We ran r2SCAN+SOC on holes in Ba2HfZrS6 (space group Fm-3m) (remark: The undoped crystal's own electrons and holes change the coefficient by 10 μV/K or more up to 10¹⁹ per cm³ at 900 K, and the second set's often at heavier doping and lower temperature too. Those values, of which some even have their sign reversed, hang on the gap, and on giving electrons and holes the same relaxation time. r2SCAN usually makes a gap too narrow. HSE06 gives these bands a gap of 1.25 eV) and found that its thermopower at 300 K for a doping level of 1e+18 cm⁻³ is 622 μV/K, its thermopower at 300 K for a doping level of 1e+19 cm⁻³ is 425 μV/K, its thermopower at 300 K for a doping level of 1e+20 cm⁻³ is 239 μV/K and its thermopower at 300 K for a doping level of 1e+21 cm⁻³ is 86 μV/K. We ran MACE-MPA-0 (machine-learned potential) on WPd2Pt (space group I4/mmm) (remark: without LO-TO splitting) and found that its highest Γ-point phonon frequency is 193 cm-1.